First-principles data

GGA-PBEsol predicts that indium-site gallium in InZr2Mg [P4/mmm, tetragonal] (substitution level 1/8) has a density of states within about 0.4 eV of the Fermi level of 0.814 states/eV per atom.
r2SCAN+rVV10 gives Cs2Ce2VSe6 [C2/m] an effective density of valence states at 300 K of 1.2e+21 per cm³, a distance to the next valence band of its spin of 0.00 eV and a distance to the valence top of the other spin of 0.83 eV.
r²SCAN predicts that La3Rh2In4 [P-6] has a bulk modulus of 77 GPa.
r²SCAN gives Al5Cr2Hf [I4/mmm, tetragonal] a mean interband ε2 from 800 to 2500 nm of 33.
r²SCAN gives Ir2PdS4 [Pnma, orthorhombic] an energy above hull of 49 meV/atom, a cohesive energy of 4.75 eV/atom, a density of 8.49 g/cm³ and a formation energy with spin-orbit coupling of -0.444 eV/atom.
r2SCAN+rVV10 predicts that the (0001) face of GaS (gallium(II) sulfide) [R3m, rhombohedral] (terminated by S over Ga) has a mean surface energy of 0.13 J/m², a cleavage energy of 16.2 meV/Å² and a mean tensile surface stress averaged over directions of 0.1 N/m.
r2SCAN+rVV10 predicts that amorphous Al51Ca49 oxide (remark: a learned potential made the glass) has a Cahill-Pohl minimum thermal conductivity at 300 K of 1.1 W/(m K), a Cahill-Pohl minimum thermal conductivity at high temperature of 1.3 W/(m K), a longitudinal speed of sound of 6.42 km/s and a transverse speed of sound of 3.37 km/s.
GGA-PBEsol gives Cu2MoTi5 [I4/mmm, tetragonal] a volume of 15 Å³/atom.